Calculated properties

With r²SCAN, we obtain for C18H10N2O2S2 in Cc, no. 9 a r2SCAN band gap before spin-orbit correction of 1.84 eV.
With r²SCAN, we obtain for Rb5KH6 (rubidium potassium hydride) in C2/m, no. 12 a r2SCAN band gap before spin-orbit correction of 3.37 eV.
Calculations on As2 Na2 Se5 in C2/m, no. 12 with r²SCAN yield a r2SCAN band gap before spin-orbit correction of 0.38 eV.
Calculations on Cl1 I2 Rb1 Sr1 in P4/mmm, no. 123 with r²SCAN yield a r2SCAN band gap before spin-orbit correction of 4.26 eV.
Calculations on La4AsP2N in Cmcm with r²SCAN yield a r2SCAN band gap before spin-orbit correction of 0.29 eV.
With r²SCAN, we obtain for Ca2 Se4 Si1 in Ama2, no. 40 a r2SCAN band gap before spin-orbit correction of 2.74 eV.
With r²SCAN, we obtain for Ba1 O9 Si3 Sn1 in P-6c2, no. 188 a r2SCAN band gap before spin-orbit correction of 4.66 eV.
With r²SCAN, we obtain for ZnInGaSe2S2 in C2 a r2SCAN band gap before spin-orbit correction of 2.01 eV.
With r²SCAN, we obtain for ScNbN2 in P63/mmc a r2SCAN band gap before spin-orbit correction of 0.06 eV.
Calculations on C6H12F6N2OSi in P21, no. 4 with r²SCAN yield a r2SCAN band gap before spin-orbit correction of 5.01 eV.
With r²SCAN, we obtain for C12H34Cl2N2O2 in P-1, no. 2 a r2SCAN band gap before spin-orbit correction of 6.17 eV.
With r²SCAN, we obtain for Ba2 H1 O3 Sc1 in I4mm, no. 107 a r2SCAN band gap before spin-orbit correction of 4.13 eV.
Calculations on C8H6O2 in P21/c, no. 14 with r²SCAN yield a r2SCAN band gap before spin-orbit correction of 2.83 eV.
With r²SCAN, we obtain for Fr2RbScCl6 in Fm-3m a r2SCAN band gap before spin-orbit correction of 4.61 eV.
With r²SCAN, we obtain for C5H8N2 in P21/c a r2SCAN band gap before spin-orbit correction of 4.84 eV.
With r²SCAN, we obtain for C10H10Br6N2O2U in P-1, no. 2 a r2SCAN band gap before spin-orbit correction of 2.35 eV.